DFT results

* AgZr2 (space group I4/mmm): r2SCAN unit cell volume (Z = 2) 127.8 Å³, volume per atom 21.30 Å³
* Cd4STe3 (space group R3m): Stillinger-Weber (force field) volume of the conventional unit cell (hexagonal axes) 756.3 Å³, number of formula units Z 3
* Ti3Mo3Ga2 (space group R32): r2SCAN unit cell volume (hexagonal axes) 371.5 Å³, number of formula units Z 3, volume per atom 15.48 Å³
* MgZrAl2 (space group P4/mmm): r2SCAN volume of the unit cell (4 atoms) 73.28 Å³
* Cu2RuNiCo4 (space group P2/m): PBEsol cell volume (Z = 1) 88.77 Å³
* Y4Te3S4 (space group C2/m): PET-MAD-S 1.6 (machine-learned potential) cell volume (Z = 2) 613.4 Å³, volume per atom 27.88 Å³
* Sr3SSe2 (space group P-3m1): vdW-DF3-opt2 unit cell volume 174.6 Å³, number of atoms in the cell 6, volume per atom 29.10 Å³
* Ta2Zr3Ni2O13 (space group Cm): PBE unit cell volume 535.2 Å³, number of atoms in the cell 40